| Compound | Space group | Functional | Remark | Result |
|---|---|---|---|---|
| Ca₃Zn | P4/mmm, tetragonal | SevenNet-l3i5 (machine-learned potential) | - | cell volume (4 atoms) 133.2 Å³; volume per atom 33.31 Å³ |
| MgO₃Zn₂ | P3m1, trigonal | PET-OMAD-S+D3(BJ) (machine-learned potential) | - | cell volume (Z = 1) 69.69 Å³ |
| C₅Ta₂V₂W | R3̄m, rhombohedral | rev-vdW-DF2 | - | cell volume (hexagonal axes, 30 atoms) 303.5 Å³ |
| cotunnite-type Cl₂Sn | Pnma, orthorhombic | RPBE | it relaxed far from the starting structure | cell volume (12 atoms) 499.0 Å³; volume per atom 41.58 Å³ |
| NaBeP | P63/mmc | HSE06 hybrid DFT | - | cell volume (Z = 2) 102.3 Å³ |
| CdSe₃Zn₂ | P3m1, trigonal | PET-MAD-S 1.6 (machine-learned potential) | - | cell volume 296.5 Å³; number of formula units Z 2 |
| MgTiPdAu | F-43m | r2SCAN meta-GGA | - | cell volume (Z = 4) 261.9 Å³; volume per atom 16.37 Å³ |
| S₃Sb₂ | Fdd2, orthorhombic | r2SCAN meta-GGA | - | cell volume 1204 Å³; number of formula units Z 8 |
| Cr3Si-type Mo₃Pt | - | PET-MAD-S 1.6 (machine-learned potential) | - | cell volume 124.0 Å³; number of formula units Z 2; volume per atom 15.50 Å³ |
| C₄H₆N₄O₃S₂ | P1̄, triclinic | PET-MAD-S 1.6+D3(BJ) (machine-learned potential) | - | cell volume (38 atoms) 401.6 Å³ |
| CaGe₃ | I4/mmm, tetragonal | PET-MAD-S 1.6 (machine-learned potential) | - | cell volume (32 atoms) 668.3 Å³ |
| Fe3IrCd | Pmma | r2SCAN meta-GGA | - | cell volume 1146 Å³; number of atoms in the cell 80 |
| cementite (CFe₃) | Pnma, orthorhombic | DFT-LDA | - | cell volume (Z = 4) 134.4 Å³ |
| Cr2Ru2O11 | P-1 | r2SCAN+U+rVV10 | - | cell volume (Z = 1) 195.8 Å³; volume per atom 13.05 Å³ |
| Ca2Au14In5 | R3 | r2SCAN meta-GGA | - | cell volume (hexagonal axes, 126 atoms) 2562 Å³ |
| VNi4Al | C2/m | r2SCAN meta-GGA | - | cell volume (12 atoms) 134.4 Å³ |
| O₃Sn₂Zn | P4/nmm, tetragonal | rev-vdW-DF2 | - | cell volume 207.9 Å³; number of atoms in the cell 12; volume per atom 17.33 Å³ |
| CuTi8Sn7F48 | P4/mmm | r2SCAN meta-GGA | - | cell volume (128 atoms) 2405 Å³ |
| CrP | P6₃/mmc, hexagonal | r2SCAN meta-GGA | - | cell volume (Z = 2) 48.62 Å³ |
| BaBi₂Ge | Cmcm, orthorhombic | PET-MAD-S 1.6 (machine-learned potential) | doubtful: it relaxed to a cell whose proportions differ from the given one's by over 8% | cell volume (16 atoms) 516.9 Å³ |
| W2CoNiSi2 | R-3m | r2SCAN meta-GGA | - | cell volume (hexagonal axes) 261.7 Å³; number of formula units Z 3 |
| AlGeMn₂ | P4/mmm, tetragonal | optB86b-vdW | - | cell volume 49.72 Å³; number of atoms in the cell 4 |
| Lu₃O₆Y | R3̄, rhombohedral | SevenNet-0 (machine-learned potential) | - | cell volume (hexagonal axes) 861.9 Å³; number of formula units Z 6 |
| Mg₆S₅Se | C2/m, monoclinic | SCAN+rVV10 | - | cell volume 427.1 Å³; number of atoms in the cell 24 |